Calculated properties

Ag (elemental silver) / WC / average electron speed at the Fermi level: 14.12 10⁵ m/s
L12 trinickel silicide / DFT (PBEsol) / average electron speed at the Fermi level: 1.664 10⁵ m/s / direction-averaged Drude plasma frequency: 1.829 eV / ρ × λ (directional average): 24.65 10⁻¹⁶ Ω m²